DFT results

| crystal | space group | system | functional | remark | result |
|---|---|---|---|---|---|
| Sr₈IrIn₂ | #12 | - | r2SCAN | - | elastic constant (C11) 34.3 GPa; elastic constant (C12) 14.1 GPa; elastic constant (C13) 15.0 GPa; elastic constant (C22) 41.1 GPa; elastic constant (C23) 13.9 GPa; elastic constant (C33) 37.9 GPa |
| Sr₄P₂Te | #227 | electrons in the conduction band | HSE06+SOC | - | highest power factor over relaxation time (300 K) 2.5 ×10¹⁰ W/(m K² s); highest power factor over relaxation time (600 K) 6.5 ×10¹⁰ W/(m K² s); highest power factor over relaxation time (900 K) 11 ×10¹⁰ W/(m K² s) |
| LaIrBN | P4/nmm | - | r2SCAN | - | elastic constant (C11) 268 GPa; elastic constant (C12) 145 GPa; elastic constant (C13) 149 GPa; elastic constant (C33) 315 GPa; elastic constant (C44) 75.8 GPa; elastic constant (C66) 124 GPa |
| CaCuAu₄Ga₂ | #166 | - | r2SCAN | - | absorption of a small sphere in water (400 to 700 nm) 22 μm²/μm³; absorption of a small sphere in water (700 to 1350 nm) 2.9 μm²/μm³ |
| C₁₂H₁₂F₄O₈Zn | #2 | - | HSE06 | - | electronic permittivity 2.42; refractive index 1.56; birefringence 0.191; reflectance below the gap 0.047; electronic polarisability 27.1 Å³ per formula unit |
| La₂Mg₄CoPd | #38 | - | r2SCAN | - | electrons per atom (filled shells, Pd 4d) 9.4; band centre from the Fermi level (filled shells, Pd 4d) -3.43 eV |
| Ba₂Bi₂S₇ | #74 | - | r2SCAN | doubtful | density of states within about 0.4 eV of the Fermi level 0.234 states/eV per atom |
| Sr₄GaBi₄ | #137 | - | r2SCAN+rVV10 | - | mean interband ε2 from 800 to 2500 nm 8.2 |